Computed values

r2SCAN predicts that Tl2Fe3S4 (Ibam) has a conduction-band effective mass along b of 1.7 m_0, a me*[001] of 9.8 m_0 and an effective mass of electrons along the crystallographic a axis of 18 m_0. r2SCAN gives Ga2MoO4(SeO3)2 (Pnma) a heat of formation of -1.57 eV atom⁻¹. r2SCAN predicts that Co2Pt9Cu (P4/mmm) has a bulk modulus B of 243 GPa. r2SCAN+U predicts that LaCeAl2O6 (P4/mmm) has a ΔE_hull of 7 meV atom⁻¹ and a density ρ of 6.61 g/cm^3.